According to DFT (PBEsol), Ge₂Pb₃Se₂Te₃ in R3m has a unit cell volume (hexagonal axes, 30 atoms) of 850.6 Å³.
At the r2SCAN+rVV10 level, BiSb₃Te₃ in R3̄m shows a unit cell volume (hexagonal axes) of 1383 Å³ and a number of formula units Z of 6.
According to DFT (PBE), GaN₂Y in P4̄m2 has a unit cell volume (Z = 1) of 59.81 Å³.
According to Stillinger-Weber (force field), HgS₂Se₂Te₄Zn₇ in P1 has a unit cell volume of 407.7 Å³ and a number of formula units Z of 1.
According to DFT (PBEsol), CoCuRuTa in F4̄3m has a unit cell volume of 210.0 Å³ and a number of formula units Z of 4.
At the DFT (PBE) level, NbZrSi2O8 in I-4m2 shows a unit cell volume of 264.6 Å³ and a number of atoms in the cell of 24.
At the DFT-LDA level, NbV₃ in P4/nmm shows a unit cell volume of 110.6 Å³ and a number of atoms in the cell of 8.
At the r2SCAN+rVV10 level, CrHf₂Zn in P4/mmm shows a unit cell volume (Z = 1) of 68.02 Å³ and a volume per atom of 17.00 Å³.